Calculations on Tl2CuNpCl8 (P2/m) with r²SCAN+rVV10 shifted to the HSE06 gap yield a calculated blueshift of the absorption onset from the bandgap of 0.10 eV, a photon energy hν at the 10 per micron onset of direct absorption of 3.16 eV, a direct absorption coefficient at 589 nm of 2.6 per μm and a maximum theoretical PV efficiency for a 0.5-micrometer-thick absorber (direct absorption only) of 23.9 %.

Calculations on kesterite Cu₂ZnSnSe₄ with r2SCAN yield a V_zz at the Se nucleus of 24.5 ×10²¹ V/m² and an EFG asymmetry parameter η at the Se site of 0.31.

Calculations on TiInC (P4/mmm, #123) with r2SCAN yield a net magnetic moment μ of 0.0 μB/atom.

With MACE-MPA-0 (machine-learned potential), we obtain for Sn₃P₄ (P-43m, #215) a polycrystalline shear modulus in the Voigt-Reuss-Hill approximation of 24.12 GPa, an E_VRH of 60.59 GPa, a stiffness matrix element C11 of 67.10 GPa, a stiffness matrix element C12 of 28.57 GPa, a stiffness matrix element C44 of 28.02 GPa and a polycrystalline Poisson's ratio ν (Hill average) of 0.256.